Computed values

Within r²SCAN, ScTiMn4 (#216) (remark: doubtful; another spin order may be lower) is found to have a total magnetic moment of 3.50 μB per formula unit.
Within r2SCAN+rVV10, AgI (F-43m) is found to have a magnetic moment of 0.00 μB per formula unit.
K2ZnPu3O12 (#2) was studied in r2SCAN+U, where its total magnetic moment per formula unit equals 2.00 μB.
Within r²SCAN, LiLaAs2 (P4/nmm) is found to have a net magnetic moment of 0.00 μB/formula unit.
Zn(BH4)2 (#98) was studied in r²SCAN, where its total spin moment equals 0.00 μB per formula unit.
Within r2SCAN+rVV10, Sr2AgSb (#225) is found to have a total spin moment of 0.00 μB per formula unit.
Within r2SCAN+rVV10, CsRb2TaTe5 (Cm) is found to have a total spin moment per formula unit of 0.00 μB.
Within r²SCAN, Be10Al2C5N2 (#160) is found to have a net magnetic moment of 0.00 μB/formula unit.